DFT results

| formula | space group | method | conventional cell volume [Å³] | number of atoms in the cell |
|---|---|---|---|---|
| TiRhAl₂ | P4/mmm, #123 | LDA | 56.61 | 4 |